Computed values

[BEEF-vdW] In4AlSb2P3 (Cm, no. 8): volume of the conventional unit cell = 584.3 Å³, number of atoms in the cell = 20, volume per atom = 29.21 Å³
[PBEsol] NiCoGe2Si2 (R3m, no. 160): volume of the conventional unit cell (hexagonal axes) = 247.0 Å³, number of formula units Z = 3